Ag5Mg2Li5 in C2/m, no. 12 by r2SCAN → interband imaginary permittivity ε″ at 0.5 eV 126, interband imaginary permittivity ε″ at 0.75 eV 50, interband imaginary permittivity ε″ at 1 eV 26, interband imaginary permittivity ε″ at 1.25 eV 16, interband imaginary permittivity ε″ at 1.5 eV 9.7, interband imaginary permittivity ε″ at 2 eV 4.5
Al3TbCl12 in P3_112, no. 151 by HSE06 (remark: 4f levels left out) → computed band-gap energy 5.65 eV
KCsCN2 in Cm, no. 8 by r2SCAN → b-axis hole effective mass 0.93 m0, hole effective mass at 19° from the normal to the ab plane 6.4 m0
CuSc3Si2 in Pnma, no. 62 by r2SCAN → magnetic moment per atom 0.00 μB/atom
LaSrON in P4/mmm, no. 123 by r2SCAN (remark: has imaginary modes) → high-frequency dielectric constant 6.41, real part of the refractive index 2.53, double refraction 0.265, sub-bandgap reflectance 0.188, αe 11.0 Å³ per formula unit, largest ωLO among the polar modes 479 cm⁻¹
YCo4As2 in P42/mnm by r2SCAN → average QTAIM atomic volume of Y 14.1 Å3, average QTAIM atomic volume of Co 12.0 Å3, average QTAIM atomic volume of As 18.5 Å3
Ge0.733Ru0.267Te in R3m, random alloy by r2SCAN+rVV10 (remark: The cell didn't keep the structure that is given, since its atoms moved up to 1.8 Å from their sites and it was strained by 5%, so its values are those of a distorted form) → cell volume per atom 25.1 Å3/atom
SrZnGaGe2 in I-4m2 by r2SCAN (remark: metallic, and in good metals electrons carry most of the heat) → bulk-to-shear modulus ratio 2.29, speed of longitudinal sound waves 4.01 km/s, transverse speed of sound 2.10 km/s, mean acoustic wave velocity 2.35 km/s, T_Debye 253 K, minimum phonon thermal conductivity 0.60 W/mK
TiSe (titanium(II) selenide) in Pnma, no. 62 by r2SCAN → reflectivity (450 nm) 37 %, reflectivity (550 nm) 48 %, reflectivity (633 nm) 47 %, reflectivity (650 nm) 47 %
GaIn5Ca in P4/mmm, no. 123 by r2SCAN → bulk modulus 43 GPa
HfSr3Ge2O9 in P-3m1, no. 164 by r2SCAN → cell volume per atom 11.9 Å3/atom
amorphous Co49Ni27Hf16Ta8 by r2SCAN (remark: a learned potential made the glass; this method failed its lab check) → phonon thermal conductivity at 300 K 0.58 W/mK